Computed values

Task: estimate the r2SCAN+rVV10 with dielectric-dependent hybrid r2SCAN band edges result for I-42d CuGaSe2(110) on P-4m2 InGaP2(112) [zincblende (110)], fit 2 (remark: not checked against measurements).
Answer: VBO (CuGaSe2 relative to InGaP2) 0.23 eV and CBO (CuGaSe2 relative to InGaP2) -0.35 eV